Q: What does PBEsol give for CaSe (space group P6_3/mmc, hexagonal)?
A: The unit cell volume is 123.8 Å³, the number of atoms in the cell is 4 and the volume per atom is 30.96 Å³.

Task: estimate the SG4 result for SrNiSi3 (space group Fmm2, orthorhombic).
Answer: unit cell volume (20 atoms) 332.5 Å³

Task: estimate the PBEsol result for Sc3HfSb2C2 (space group P3m1).
Answer: unit cell volume (8 atoms) 138.4 Å³

Task: estimate the SevenNet-0 (machine-learned potential) result for RbNaO (space group F-43m).
Answer: unit cell volume (12 atoms) 252.7 Å³

Q: What does PET-OMat-S (machine-learned potential) give for FeTaF6 (space group Fm-3m, cubic)?
A: The unit cell volume is 541.0 Å³ and the number of atoms in the cell is 32.

Task: estimate the HSE06 result for Ca3Ti2O7 (space group I4/mmm, tetragonal).
Answer: unit cell volume 286.1 Å³ and number of atoms in the cell 24

Q: What does r2SCAN give for Y2Zn (space group Pnma, orthorhombic)?
A: The unit cell volume (Z = 4) is 310.6 Å³.

Task: estimate the r2SCAN result for Cu4MoO5 (space group P4_2nm, tetragonal).
Answer: unit cell volume (Z = 2) 260.6 Å³ and volume per atom 13.03 Å³

Task: estimate the SevenNet-l3i5 (machine-learned potential) result for Pb2ScNbO6 (space group Pmm2, orthorhombic).
Answer: unit cell volume (Z = 1) 144.0 Å³

Task: estimate the r2SCAN result for ZnAl2S4 (space group Fd-3m, cubic).
Answer: unit cell volume (Z = 8) 1007 Å³

Task: estimate the PBEsol result for Sr2Pd6Cu3Ag (space group P-6m2).
Answer: unit cell volume (12 atoms) 211.0 Å³

Q: What does r2SCAN give for ErGeNbO6 (space group P312, trigonal)?
A: The unit cell volume is 107.5 Å³ and the number of formula units Z is 1.

Task: estimate the MACE-MPA-0 (machine-learned potential) result for GeO2 (space group C2).
Answer: unit cell volume (24 atoms) 485.0 Å³ and volume per atom 20.21 Å³

Task: estimate the MACE-MPA-0 (machine-learned potential) result for ScCdPt4 (space group F-43m).
Answer: unit cell volume 424.2 Å³, number of formula units Z 4 and volume per atom 17.68 Å³

Q: What does r2SCAN give for Mo2CrRuN4 (space group P3m1, trigonal)?
A: The unit cell volume (8 atoms) is 76.09 Å³ and the volume per atom is 9.511 Å³.

Task: estimate the PBEsol+D3 result for Sr2Lu2AgAuS6 (space group Amm2, orthorhombic).
Answer: unit cell volume 506.3 Å³ and number of atoms in the cell 24